Calculated properties

- C₉H₆EuN₃O₇ [No. 2]: r2SCAN+rVV10 C24 -18.6 GPa, C25 1.1 GPa, C26 -8.5 GPa, C34 -11.0 GPa, C35 12.5 GPa, C36 -0.3 GPa
- PtPdFe₂ [No. 123]: r2SCAN meta-GGA formation energy from the elements -0.24 eV/atom